Computed values

compound, space group, functional, remark, magnetic moment per formula unit [μB]
LaFeAl2O6, "Fm-3m, cubic", RPBE, not the ground state, 4.92
Th5Si4, "Pnma, orthorhombic", DFT-r2SCAN, -, 0.00
AgPuI4, "P2/m, monoclinic", r2SCAN+rVV10, -, 0.00
NiBrI, R3m, rev-vdW-DF2, -, 0.00
K4Ta3NbO12, "Im-3m, cubic", DFT-r2SCAN, -, 0.00
Sr47Mg23Al2P48, "Pm, monoclinic", LAK, -, 0.00
FeB, I41/amd, rev-vdW-DF2, -, 1.33
Ta3Sn, "Pm-3n, cubic", r2SCAN+rVV10, -, 0.00
Zr2Ni12GaSn11, "P-6m2, hexagonal", DFT-PBE, another spin order may be lower, 0.62
ZrFeZn5, P4/mmm, DFT (LDA), another spin order may be lower, 2.03
La6Nd4Ir23, C2/m, DFT-r2SCAN, 4f moments left out, 0.00
MnNi5, "Amm2, orthorhombic", HISS, -, 8.05
V6Mn4CoPd, "I4/mmm, tetragonal", BLYP, doubtful; another spin order may be lower, 0.67
RbCu2IBr2, "Cmcm, orthorhombic", r2SCAN+rVV10, -, 0.00
MnZnTe2, "P-4m2, tetragonal", DFT-PBEsol, -, 0.00
ScFe4P2, "P42/mnm, tetragonal", DFT-r2SCAN, -, 10.03
GaAlSbAs, R3m, HSE06+D3, -, 0.00
MnNi4H4, "I4/m, tetragonal", DFT-r2SCAN, -, 4.27
Mn3Rh4As, "R-3m, rhombohedral", r2SCAN+rVV10, -, 14.01
Cd2Al6Te11, "P1, triclinic", r2SCAN+rVV10, -, 0.00
BaPt, "P63/mmc, hexagonal", DFT-PBEsol, -, 0.00
Rb2BaCl4, "I-42d, tetragonal", r2SCAN0, -, 0.00
Cr2CuAs2, "P21/m, monoclinic", r2SCAN+rVV10, the magnetic order is undecided, 0.8
SrCuN, "P42/mmc, tetragonal", DFT-r2SCAN, -, 0.00